* cotunnite-type CaH2 (space group Pnma), interstitial H: DD-RSH-CAM transition level (-1/+1) above Ev 3.01 eV, transition level (-1/+1) below Ec 2.02 eV
* monoclinic hafnium(IV) oxide, niobium–magnesium defect pair (Nb_{Hf}–Mg_{Hf}): r²SCAN double acceptor level (-2/-1) above Ev 3.65 eV, triple acceptor level (-3/-2) above Ev 4.24 eV